Calculated properties

Crystal, Symmetry, Theory, Remark, Result
tetragonal Rb2ZnSnS4, #82, DFT-PBEsol, -, volume of the unit cell 443.2 Å³; number of atoms in the cell 16; volume per atom 27.70 Å³
hexagonal SnS2 (tin disulfide), #194, PBE+D3, -, volume of the unit cell (Z = 2) 136.2 Å³
orthorhombic WMn2GaB4, #47, DFT-r2SCAN, doubtful, volume of the unit cell 74.53 Å³; number of formula units Z 1; volume per atom 9.316 Å³
monoclinic Nb5W, #12, OFR2, -, volume of the unit cell 207.3 Å³; number of formula units Z 2
orthorhombic FeNi7B4, #35, PET-OMat-S (machine-learned potential), -, volume of the unit cell (Z = 2) 210.4 Å³
wurtzite silver bromide, -, DFT (LDA), -, volume of the unit cell (4 atoms) 110.3 Å³
trigonal HfZrVN3, #156, mBEEF, not the ground state; doubtful, volume of the unit cell (Z = 1) 64.15 Å³; volume per atom 10.69 Å³
triclinic WMo2, #2, EAM (force field), -, volume of the unit cell 94.69 Å³; number of atoms in the cell 6
TiTa2Ru3, P4/mmm, PET-OMAD-S (machine-learned potential), -, volume of the unit cell (Z = 1) 90.02 Å³
hexagonal BaSrIn4, #187, DFT-r2SCAN, -, volume of the unit cell 189.0 Å³; number of formula units Z 1
orthorhombic Sr2MnUS5, #36, DFT-r2SCAN, -, volume of the unit cell 880.6 Å³; number of formula units Z 4
AlV2F9, P-3m1, r²SCAN+U, -, volume of the unit cell 162.0 Å³; number of formula units Z 1
orthorhombic SrCaBr4, #65, PET-MAD-S 1.6 (machine-learned potential), -, volume of the unit cell 437.5 Å³; number of atoms in the cell 12
4H-Ge, P63/mmc, GFN1-xTB (tight binding), -, volume of the unit cell 194.8 Å³; number of atoms in the cell 8
hexagonal AgScSe2, #186, r²SCAN+rVV10, -, volume of the unit cell 187.8 Å³; number of atoms in the cell 8
cubic Fe4N (tetrairon nitride), #221, SevenNet-0 (machine-learned potential), -, volume of the unit cell 50.17 Å³; number of atoms in the cell 5
triclinic InWO3, #2, DFT-r2SCAN, -, volume of the unit cell (30 atoms) 407.1 Å³
hexagonal GdMnP, #189, PBE+U, -, volume of the unit cell 163.3 Å³; number of formula units Z 3
MgAg, C2/m, DFT-PBE, -, volume of the unit cell (8 atoms) 150.4 Å³; volume per atom 18.80 Å³
trigonal MgCd2HgSe4, #156, HISS+SOC, -, volume of the unit cell (8 atoms) 223.5 Å³
orthorhombic WAlSe4, #65, DFT-HSE06, -, volume of the unit cell 268.6 Å³; number of formula units Z 2
RhSi, P21/c, OFR2, -, volume of the unit cell 105.3 Å³; number of formula units Z 4
K2PdBr4, P4/mmm, r²SCAN+rVV10, -, volume of the unit cell (Z = 1) 228.0 Å³
CdPbSe2, Pmc21, r²SCAN+SOC, -, volume of the unit cell 266.0 Å³; number of formula units Z 2; volume per atom 33.25 Å³
Lu6Bi2O, Fm-3m, DFT-PBEsol, -, volume of the unit cell 828.1 Å³; number of atoms in the cell 36
La2SbSe, P4/mmm, DFT (LDA), -, volume of the unit cell (4 atoms) 120.5 Å³
Tl4CdI2Br4, P4/mnc, r²SCAN+rVV10, -, volume of the unit cell (22 atoms) 726.0 Å³
rhombohedral BaLaBrF4, #160, r²SCAN+D3, -, "volume of the unit cell (hexagonal axes, 21 atoms) 401.1 Å³; volume per atom 19.10 Å³"
orthorhombic Ir2CuZn4, #65, DFT-r2SCAN, -, volume of the unit cell (Z = 2) 202.8 Å³; volume per atom 14.49 Å³
B1 strontium oxide, -, PBE+D3, doubtful, volume of the unit cell 136.7 Å³; number of atoms in the cell 8
orthorhombic Nb6Ag3Hg, #38, DFT-PBEsol, -, volume of the unit cell 349.9 Å³; number of formula units Z 2
YCu2GeAs, I4mm, SG4, -, volume of the unit cell 165.7 Å³; number of formula units Z 2